Calculated properties

Na-Li-Bi compound Na3Li2Bi4 (space group I4/mmm); DFT (PBE); total magnetic moment 0.00 μB/formula unit
La-Mn-Ni compound LaMn2Ni3 (space group P6/mmm); r2SCAN meta-GGA; total magnetic moment 8.49 μB/formula unit